crystal & space group & case & method & remark & zero-phonon line energy E$_{ZPL}$ for capture of a hole by the defect with charge 0 [eV] & lattice relaxation energy for hole capture by the 0 charge state [eV] & average vibrational quantum for hole capture by a center of charge 0 [meV] & Huang–Rhys factor S (lower bound, hole capture, q = 0) & classical barrier for nonradiative hole capture in charge state 0 [eV] & peak photon energy emitted if hole capture by the 0 charge state is radiative [eV] \\
\hline
Au$_2$CaO$_4$ & I4$_1$/a & F on the O site (F$_{O}$) & r²SCAN with HSE06 band edges & further charges may be stable & 2.04 & 0.66 & 40 & 16.5 & 0.73 & 1.39 \\